Calculated properties

Task: estimate the r²SCAN+rVV10 result for Ba3Bi2F (space group Cmcm).
Answer: formation energy -1.90 eV atom⁻¹

Q: What does GFN1-xTB (tight binding) give for B1 Ga3 P4 (space group R3m)?
A: The G_H is 40.21 GPa, the isotropic Young's modulus in the Voigt–Reuss–Hill (VRH) scheme is 103.8 GPa, the elastic constant C11 is 132.3 GPa, the elastic constant C12 is 62.44 GPa, the elastic constant C13 is 46.20 GPa and the elastic constant C33 is 174.2 GPa.

Q: What does HSE give for Cd4 Se1 Te4 Zn1 (space group I4̄m2)?
A: The calculated smallest valence-to-conduction band gap at the same k-point is 1.588 eV.

Task: estimate the r²SCAN with HSE06 band edges result for the S vacancy in As1 Cd1 Ga1 S1 (space group R3m) (growth conditions giving the lowest defect formation energy).
Answer: formation energy (charge +2, Fermi level at VBM) 0.45 eV, formation energy (charge +1, Fermi level at VBM) 1.15 eV, formation energy (charge 0, Fermi level at VBM) 1.08 eV, formation energy (charge -1, Fermi level at VBM) 2.77 eV and formation energy (charge -2, Fermi level at VBM) 4.53 eV

Q: What does r²SCAN give for sodium tantalum oxide (Na₅TaO₅) (space group C2/c)?
A: The position of the strongest Raman peak is 764 cm-1, the area percentage of the strongest Raman peak is 37, the scattering efficiency of the strongest Raman-active phonon is 38 ×10⁻⁹ per cm per sr, the total Raman efficiency S_tot is 100 ×10⁻⁹ per cm per sr and the average electronic dielectric constant is 2.76.

Q: What does r²SCAN give for Li3Y(BO3)2 (space group P21/c) (at 300 K)?
A: The cubic anharmonic force as a percentage of the harmonic force at classical thermal displacements is 14, the four-phonon scattering as a percentage of all scattering of heat-carrying phonons is 8 and the percentage of lattice thermal conductivity from wave-like tunnelling is 17.

Task: estimate the r²SCAN+SOC result for Ti3Ru2Zn (space group P4/mmm).
Answer: cell volume per atom 14.7 Å3/atom

Q: What does r²SCAN give for CaYZn2 (space group P4/mmm)?
A: The electronic DOS at the Fermi energy is 0.48 per eV per atom.

Q: What does r²SCAN give for the (1 0 0) surface plane of monoclinic BaSi₂O₅ (terminated by half a layer of O over half a layer of SiO, half a layer of SiO, half a layer of O and O)?
A: The E_surf is 1.12 J/m2.

Q: What does LDA give for calcium titanium lead oxide (Ca₂TiPbO₆) (space group Fm3̄m) (remark: doubtful: it includes the strain energy of another functional's geometry)?
A: The formation energy is -2.64 eV atom⁻¹.

Task: estimate the N12 result for zinc platinum arsenide (ZnPtAs) (space group F4̄3m) (in the unit cell of MgPtAs).
Answer: lowest q = 0 optical phonon frequency ν_opt (minus sign if imaginary) 114.4 cm-1

Task: estimate the HSE06+D3 result for Cd3 S1 Te2 (space group P3m1).
Answer: calculated electronic band gap 1.05 eV

Task: estimate the r²SCAN+rVV10 result for lithium calcium uranium sulfide (LiCaUS₄) (space group Imma).
Answer: net spin moment 0.00 μB/atom

Task: estimate the r²SCAN result for Zr6Zn23Si (space group Fm-3m).
Answer: reflectance at 450 nm 52 %, reflectance at 550 nm 52 %, reflectance at 633 nm 54 % and reflectance at 650 nm 54 %

Task: estimate the r²SCAN result for Y₅Co₂Au intermetallic (space group I4/mcm).
Answer: d ln μ/d ln V of the magnetic moment μ 2.41 and bulk modulus −V(∂P/∂V) 64.5 GPa

Q: What does r²SCAN+U give for Li4Fe3Ti3Sn2O16 (space group Cm)?
A: The density is 4.64 g/cc and the energy above the convex hull of competing phases is 32 meV atom⁻¹.

Task: estimate the r²SCAN+rVV10 result for a film of hexagonal WSe₂(0001) on trigonal MgAl₂C₂(0001), lattice match 2.
Answer: ideal work of separation 0.414 J/m2, shortest interfacial contact distance 2.93 Å and potential step due to the interface dipole 0.207 eV

Task: estimate the r²SCAN result for HfTiNi₄ intermetallic (space group F4̄3m).
Answer: ω_p 2.78 eV, rms electron group velocity at E_F 2.13 ×10⁵ m/s and figure of merit ρ_0λ 14.4 ×10⁻¹⁶ Ω m²

Q: What does r²SCAN give for Mg2 P2 Ru5 Si1 (space group P4/mbm)?
A: The mean imaginary dielectric constant ε₂ due to interband transitions at wavelengths of 800 to 2500 nm is 20.

Task: estimate the r²SCAN+rVV10 result for a random alloy of Bi2S2.688Se0.312 (space group Pnma).
Answer: ΔE_mix 2.7 meV atom⁻¹, mixing enthalpy interaction parameter 0.048 eV per shared site, density 6.91 g/cc and relative volume of mixing ΔV_mix/V_Vegard 0.0 %

Q: What does r²SCAN with spin–orbit coupling give for lithium silver fluoride (LiAgF₄) (space group C2/m)?
A: The r2SCAN+SOC band gap is 1.32 eV.

Task: estimate the r²SCAN result for barium titanium oxide (BaTi₂O₅) (space group Pnma).
Answer: hole effective mass (harmonic mean over directions) 3.269 m₀

Task: estimate the r²SCAN result for indium tantalum sulfide (InTa₂S₄) (space group Imm2).
Answer: ω_p 2.37 eV, rms electron group velocity at E_F 3.91 ×10⁵ m/s, figure of merit ρ_0λ 34.9 ×10⁻¹⁶ Ω m², lowest Drude plasma frequency 0.34 eV, ω_p,max 3.02 eV and ρλ product along the best axis 21.4 ×10⁻¹⁶ Ω m²

Task: estimate the HSE result for the (0001) surface plane of silver manganese scandium sulfide (Ag₃MnSc₃S₈) (space group R3̄m) (terminated by half a layer of Ag over 4 S, from the bulk band edges).
Answer: surface ionization potential 4.84 eV

Q: What does r²SCAN give for CaRh₆Zn₅ intermetallic (space group Immm)?
A: The unscreened intraband plasma energy is 5.00 eV, the lowest principal unscreened plasma frequency is 4.76 eV, the lowest bulk plasmon energy is 12.56 eV, the quasi-static Q_LSPR (−ε_1/ε_2) at 633 nm is 0.15, the solar absorptance α_s (opaque) is 37 % and the visible transmittance T_vis at a film thickness of 10 nm is 31 %.

Task: estimate the r²SCAN result for CdGeAsP (space group I212121).
Answer: incompressibility 67 GPa

Q: What does HSE06 with spin–orbit coupling give for hole transport in Ba1 O1 Te1 Zn1 (space group P6₃mc)?
A: The Seebeck coefficient at 300 K and a carrier concentration of 1e+18 cm⁻³ is 391 μV/K, the Seebeck coefficient at 300 K and a carrier concentration of 1e+19 cm⁻³ is 203 μV/K, the Seebeck coefficient at 300 K and a carrier concentration of 1e+20 cm⁻³ is 72 μV/K and the Seebeck coefficient at 300 K and a carrier concentration of 1e+21 cm⁻³ is 21 μV/K.

Q: What does GGA-PBEsol give for lead cadmium selenide (PbCdSe₂) (space group Pmc2₁)?
A: The formation energy is -0.43 eV atom⁻¹.

Q: What does r²SCAN with spin–orbit coupling give for yttrium palladium bromide (Y₆PdBr₁₀) (space group P1̄)?
A: The SOC-induced valence-band spin splitting is 0.00 meV, the valence-band spin-splitting coefficient α is 0.00 eV Å, the spin splitting Δ_CB is 0.00 meV and the conduction-band spin-splitting coefficient α is 0.00 eV Å.

Q: What does HSE06 with spin–orbit coupling give for holes in Ag2SnTe2Se (space group Cmc21)?
A: The Seebeck coefficient at 300 K and a carrier concentration of 1e+18 cm⁻³ is 453 μV/K, the Seebeck coefficient at 300 K and a carrier concentration of 1e+19 cm⁻³ is 269 μV/K, the Seebeck coefficient at 300 K and a carrier concentration of 1e+20 cm⁻³ is 135 μV/K and the Seebeck coefficient at 300 K and a carrier concentration of 1e+21 cm⁻³ is 42 μV/K.

Task: estimate the r²SCAN+rVV10 result for La7GaBi2N2 (space group I4/mmm).
Answer: principal component of the electric field gradient at the gallium site -1.28 ×10²¹ V/m², gallium electric field gradient (EFG) asymmetry parameter 0.00, Ga quadrupolar coupling magnitude 5.29 MHz, Ga NQR frequency ν_NQR (highest line) 2.64 MHz, principal component of the electric field gradient at the bismuth site -13.0 ×10²¹ V/m² and bismuth electric field gradient (EFG) asymmetry parameter 0.00

Q: What does r²SCAN give for half-Heusler LiAlGe (absolute temperature 600 K)?
A: The frequency at 50% cumulative lattice thermal conductivity is 68 cm-1 and the frequency at 90% cumulative lattice thermal conductivity is 152 cm-1.